crystal, symmetry, method, remark, result
orthorhombic TaNbCN, "Pmm2, No. 25", rVV10, -, unit cell volume (Z = 2) 91.92 Å³; volume per atom 11.49 Å³
orthorhombic intermetallic CoPdAgIn, "Pmmm, No. 47", CHGNet 0.3.0 (machine-learned potential), doubtful: it relaxed to a cell whose proportions differ from the given one's by over 8%, volume of the unit cell (Z = 1) 64.63 Å³; volume per atom 16.16 Å³
cubic antiperovskite Mg₃NSb, -, DFT-r2SCAN, -, conventional cell volume (5 atoms) 81.73 Å³
Ba12Ho7AlO24, P-1, DFT-HSE06, -, cell volume V 755.0 Å³; number of atoms in the cell 44
La3Ru2Ge3, C2/m, DFT-PBEsol, -, unit-cell volume (Z = 2) 359.9 Å³
trigonal Rh₃SeI₇, "P3m1, No. 156", r2SCAN+rVV10, -, unit cell volume (11 atoms) 325.9 Å³
YbNbN2, R-3m, DFT-r2SCAN, -, "unit cell volume (hexagonal axes, Z = 3) 142.2 Å³; volume per atom 11.85 Å³"
tetragonal nickel palladium selenide (Ni₂PdSe₂), "I4/mmm, No. 139", DFT-r2SCAN, -, unit cell volume 623.2 Å³; number of atoms in the cell 40